- CaIn3Ge4 (P21/m): r2SCAN meta-GGA ρ 5.38 g/cm3, energy above the lowest-energy combination of other phases 40 meV atom⁻¹, atomisation energy per atom 3.29 eV atom⁻¹, DOS at the Fermi level 0.16 per eV per atom
- CaZnOS (No. 186): r2SCAN meta-GGA E_above_hull 5 meV atom⁻¹, atomisation energy per atom 4.43 eV atom⁻¹, ρ 3.69 g/cm3; vs measured: density = 3.66 g/cm³ (hexagonal, calculated from lattice parameters)
- SrMgMo<sub>3</sub>O<sub>8</sub> (No. 186): r2SCAN+U bulk elastic modulus 97 GPa
- Ca<sub>2</sub>Rh<sub>5</sub>AlP<sub>2</sub> (No. 127): r2SCAN meta-GGA magnitude of the Al quadrupole coupling constant 2.76 MHz, highest-frequency Al NQR line 0.827 MHz, EFG tensor eigenvalue V<sub>zz</sub> for P -1.01 ×10²¹ V/m², asymmetry parameter of the electric field gradient at P 0.14
- Ag<sub>2</sub>UO<sub>2</sub>(SeO<sub>3</sub>)<sub>2</sub> (No. 14): r2SCAN meta-GGA 4p-projected electron count per Se site in the occupied bands 2.1, band center ε_4p − E<sub>VBM</sub> of occupied Se states -5.34 eV, 2p-projected electron count per O site in the occupied bands 4.7, band center ε_2p − E<sub>VBM</sub> of occupied O states -3.33 eV
- PbH<sub>4</sub> (No. 15): optB88-vdW cell volume per atom 15.9 Å3/atom
- ordered Hf<sub>1.5</sub>Zr<sub>1.5</sub>Al (No. 155): r2SCAN meta-GGA Hf 5d partial density of states at the Fermi level per eV per Hf atom 0.96, Zr 4d partial density of states at the Fermi level per eV per Zr atom 1.02, Al 3p partial density of states at the Fermi level per eV per Al atom 0.28
- Hf(SO4)2·4H2O (Fddd): r2SCAN+rVV10 elastic constant C<sub>44</sub> 27.9 GPa, elastic constant C<sub>55</sub> 6.4 GPa, elastic constant C<sub>66</sub> 40.7 GPa
- Na4(BrO3)(ClO3)3 (R3): r2SCAN meta-GGA cell volume per atom 14.2 Å3/atom
- Mn2CoGa (Imm2): r2SCAN meta-GGA electronic DOS at the Fermi energy 0.29 per eV per atom
- Sc<sub>2</sub>CuZn (No. 123): r2SCAN meta-GGA 3d-projected electron count per Sc site in the occupied bands 2.0, occupied Sc 3d band centre relative to E<sub>F</sub> -1.77 eV, 3d-projected electron count per Cu site in the occupied bands 9.7, occupied Cu 3d band centre relative to E<sub>F</sub> -3.37 eV, 3d-projected electron count per Zn site in the occupied bands 9.9, occupied Zn 3d band centre relative to E<sub>F</sub> -7.28 eV
- orthorhombic titanium monosilicide (210)/cubic lanthanum dihydride (111) interface: r2SCAN+rVV10 ideal work of separation 1.80 J/m^2, minimum interfacial distance 1.85 angstrom, contact potential difference Φ(film) − Φ(substrate) 1.86 eV
- Rb<sub>2</sub>InP (No. 38): r2SCAN+rVV10 electron effective mass along [100] 0.44 m0, electron mass parallel to the b-axis 0.97 m0, electron mass parallel to the c-axis 16 m0
- K<sub>3</sub>(CO<sub>3</sub>)F (No. 167), n-type conduction: r2SCAN+SOC Seebeck coefficient at 300 K and a carrier concentration of 1e+18 cm⁻³ -424 uV/K, Seebeck coefficient at 300 K and a carrier concentration of 1e+19 cm⁻³ -232 uV/K, Seebeck coefficient at 300 K and a carrier concentration of 1e+20 cm⁻³ -79 uV/K
- I41/a CaZnF4(001) on Fm-3m BaS(100): r2SCAN+rVV10 ideal work of separation 0.57 J/m^2, minimum interfacial distance 2.28 angstrom, interface dipole potential step ΔV 0.60 eV
- NaCa<sub>2</sub>Br<sub>5</sub> (No. 63): r2SCAN meta-GGA r²SCAN energy gap without spin-orbit interaction 5.09 eV
- RbLiMnSe<sub>2</sub> (No. 119): r2SCAN+rVV10 n-type DOS effective mass 1.7 m0, conduction band effective density of states N<sub>c</sub> at 300 K 5.4e+19 cm⁻³, ΔE to next CB (same spin) 0.04 eV, effective mass (holes) 1.0 m0, hole DOS effective mass 1.0 m0, valence-band effective DOS at 300 K 2.6e+19 cm⁻³
- Mg<sub>3</sub>SnSeTe<sub>3</sub> (No. 160): rSCAN (remark: doubtful: it includes the strain energy of another functional's geometry) formation enthalpy -0.85 eV atom⁻¹
- ZrS<sub>2</sub> (No. 186), hole-type charge carriers: HSE06+SOC Seebeck coefficient at 300 K and a carrier concentration of 1e+18 cm⁻³ 588 uV/K, Seebeck coefficient at 300 K and a carrier concentration of 1e+19 cm⁻³ 389 uV/K, Seebeck coefficient at 300 K and a carrier concentration of 1e+20 cm⁻³ 190 uV/K
- Ba<sub>2</sub>FeF<sub>6</sub> (No. 64): r2SCAN+U computed energy band gap 3.68 eV
- Si<sub>4</sub>CGe<sub>3</sub> (No. 38): BLYP (remark: doubtful: it includes the strain energy of another functional's geometry) formation enthalpy 0.27 eV atom⁻¹
- melt-quenched amorphous GeSbTeSe (atomic ratio Ge:Sb:Te:Se = 18:34:23:25): r2SCAN with HSE06's shift (remark: a learned potential made the glass) RI at 1550 nm 4.559
- Mn2SnO4 (Imma), at 600 K: r2SCAN+U a-axis lattice thermal conductivity of a single 100 nm grain 3.7 W m⁻¹ K⁻¹, lattice thermal conductivity κ<sub>L</sub> of an individual 100 nm crystallite along the b axis 5.1 W m⁻¹ K⁻¹, c-axis lattice thermal conductivity of a single 100 nm grain 3.6 W m⁻¹ K⁻¹
- Si<sub>5</sub>O(PO<sub>4</sub>)<sub>6</sub> (No. 148), hole-type charge carriers: HSE06+SOC (remark: The holes are so heavy that they may hop rather than move in bands, which the calculation assumes) Seebeck coefficient at 300 K and a carrier concentration of 1e+18 cm⁻³ 738 uV/K, Seebeck coefficient at 300 K and a carrier concentration of 1e+19 cm⁻³ 539 uV/K, Seebeck coefficient at 300 K and a carrier concentration of 1e+20 cm⁻³ 342 uV/K, Seebeck coefficient at 300 K and a carrier concentration of 1e+21 cm⁻³ 146 uV/K